Computed values

Compound, Space group, System, Method, Remark, Result
Na2CeSbTe4, P2/m, -, r²SCAN+rVV10 shifted to the HSE06 gap, -, calculated onset energy in excess of the band gap Eg 1.47 eV; photon energy at which the direct absorption coefficient reaches 10 μm⁻¹ 3.04 eV; α_dir(589 nm) 0.26 per μm; theoretical maximum power conversion efficiency of a 0.5 μm thick solar cell from direct absorption 5.7 %
Sr2Sn3Bi3, P-62m, -, r²SCAN+rVV10, -, average volume per atom 32.5 Å3/atom
GeAs2O4, P2_1/c, "missing germanium atom, defect formation energy minimized over growth conditions", r²SCAN with HSE06 band edges, further charges may be stable, formation energy at the VBM for charge state 0 -0.04 eV; formation energy at the VBM for charge state -1 1.32 eV; formation energy at the VBM for charge state -2 2.99 eV
BiPdF6, Fm-3m, -, r²SCAN, -, Pd–F nearest-neighbor distance 2.04 Å; Bi–F nearest-neighbor distance 2.21 Å
GaAl2AsBi2, P3m1, -, r²SCAN, -, average volume per atom 28.9 Å3/atom
RbHg2I, Cmcm, -, r²SCAN+rVV10, -, electron mass parallel to the c-axis 0.31 mₑ; electron effective mass along [100] 0.38 mₑ; effective mass of electrons along the crystallographic b axis 10 mₑ
Cs2PbCdBr6, Fm-3m, -, r²SCAN+rVV10, -, highest-frequency Br NQR line 85.4 MHz
MnS2, R-3m, -, LDA, doubtful: it relaxed to a cell whose proportions differ from the given one's by over 8%, magnetic moment per atom 0.81 Bohr magnetons per atom
LaMg2PtGe, I4mm, -, r²SCAN, -, N_5d(EF) of La in states/(eV·La atom) 0.56; N_4f(EF) of La in states/(eV·La atom) 0.068; N_5d(EF) of Pt in states/(eV·Pt atom) 0.15; N_4s(EF) of Ge in states/(eV·Ge atom) 0.024; N_4p(EF) of Ge in states/(eV·Ge atom) 0.33
LiAgBaF6, P312, -, r²SCAN, -, formation enthalpy -2.62 eV per atom
RbLaGe(CN2)4, I-4, -, HSE, -, calculated minimum direct band gap 5.31 eV; calculated Eg^SOC 5.05 eV
CuAl3As2Se2, P-4m2, arsenic-site carbon, r²SCAN with HSE06 band edges, -, (0/-) acceptor level above the valence band 0.14 eV; (0/-) acceptor level below the conduction band 1.89 eV
CdTe, -, tellurium-site arsenic complexed with tellurium-site arsenic, r²SCAN, the host may rearrange around As_Te–As_Te(0); a lower state of As_Te–As_Te(-1) may be missing, metastable (0/-) acceptor level above the valence band 0.12 eV
NaCuUTe3, Cmcm, -, r²SCAN+rVV10 shifted to the HSE06 gap, -, refractive index in the long-wavelength limit 2.85; clamped-ion dielectric permittivity ε(∞) 8.14; index of refraction at 589 nm 3.51; Δn(λ → ∞) 0.312; optical birefringence at 589 nm 0.949; photon energy at which the direct absorption coefficient reaches 1 μm⁻¹ 1.91 eV
Nb3B4(001)/tin selenide (100) [Pnma], -, -, r²SCAN+rVV10 with HSE06 band edges, this method failed a lab check: a barrier's change between two metals on one substrate, n-type Schottky barrier height -0.272 eV; p-type Schottky barrier height 1.25 eV
EuSn, Cmcm, -, r²SCAN, -, volume-normalised absorption cross-section of a small spherical particle in water over 400–700 nm 11 μm²/μm³; volume-normalised absorption cross-section of a small spherical particle in water over 700–1350 nm 6.3 μm²/μm³
Cu2AlBSe4, I-4, -, r²SCAN, -, magnitude of CQ(B) 0.018 MHz; highest-frequency B NQR line 0.009 MHz; EFG Vzz (Se) 20.5 ×10²¹ V/m²; quadrupole asymmetry parameter for selenium 0.63
hilgardite-1A (Ca2H2B5O10Cl), P1, "neutral O vacancy (site 5 of 10), 40-atom cell, from the pure elements", PBEsol+D3(BJ), doubtful: it includes the strain energy of another functional's geometry, ΔEf 6.33 eV
La2MgO4 (001) surface, I4/mmm, "top layer O, then La, from the bulk band edges", r²SCAN, -, E_vac − E_CBM 1.96 eV
ZrSnO3, R-3, electrons, HSE06 with spin–orbit coupling, -, max. power factor/τ (T = 300 K) 33 ×10¹⁰ W/(m K² s); max. power factor/τ (T = 600 K) 52 ×10¹⁰ W/(m K² s); max. power factor/τ (T = 900 K) 67 ×10¹⁰ W/(m K² s)
Cu2HgSiSe3S, Cm, "Se vacancy, site 2a at 0.64 0 0.21, in the growth that favours it most", r²SCAN with HSE06 band edges, -, midgap formation energy 1.38 eV
ordered CuAlTe1.5S0.5, C2, -, r²SCAN+rVV10 and r²SCAN, -, elastic tensor component C11 105 GPa; elastic tensor component C12 52.3 GPa; elastic tensor component C13 40.1 GPa; elastic tensor component C22 87.8 GPa; elastic tensor component C23 52.3 GPa; elastic tensor component C33 103 GPa
rhombohedral WS2, -, calculated at 600 K, r²SCAN+rVV10, -, cubic anharmonic force as a percentage of the harmonic force at classical thermal displacements 16; percentage of the inverse lifetime of heat-carrying phonons due to four-phonon collisions 12; coherence contribution to lattice thermal conductivity in percent 0.00
SrCa5S6, C2/m, "missing strontium atom, defect formation energy minimized over growth conditions", r²SCAN with HSE06 band edges, -, midgap formation energy 1.04 eV
Sr3Ni2O5, Immm, -, HSE, -, calculated minimum direct band gap 2.34 eV; calculated Eg^SOC 2.34 eV; calculated lowest direct bandgap including spin-orbit interaction 2.35 eV
AgAsO3, R-3, -, r²SCAN, -, bulk modulus divided by modulus of rigidity 4.02; longitudinal speed of sound 5.15 km/s; shear-wave speed cs 2.23 km/s; vm 2.52 km/s; θD 328 K; minimal lattice thermal conductivity (k_min) 1.0 W/m-K
buetschliite (K2Ca(CO3)2), -, -, r²SCAN, -, rms atomic displacement of potassium per Cartesian direction at 298 K 0.128 Å; rms atomic displacement of calcium per Cartesian direction at 298 K 0.093 Å; rms atomic displacement of carbon per Cartesian direction at 298 K 0.097 Å; rms atomic displacement of oxygen per Cartesian direction at 298 K 0.127 Å
CrMnPtZn, F-43m, -, r²SCAN, -, saturation magnetisation μ_0M_s 0.17 T; degree of spin polarisation at the Fermi energy 7 %
Rb2CuAuS2, C2/m, -, r²SCAN+rVV10, -, shear modulus G 8.2 GPa; Young modulus 21.7 GPa; lateral contraction ratio ν 0.33; D_calc 4.48 g cm⁻³; bulk modulus B 18.0 GPa; universal anisotropy index A^U 2.4
NaMnO2, Pmmn, -, r²SCAN+U, -, calculated minimum direct band gap 2.10 eV
Ca4RhAu2, R-3m, -, r²SCAN, -, formation enthalpy -0.61 eV per atom
Cu2MgSiS4, Pmn2_1, "sulfur-site nitrogen, 2a position (0, 0.7, 0.34), optimal growth conditions for forming this defect", r²SCAN with HSE06 band edges, further charges may be stable, midgap formation energy 1.68 eV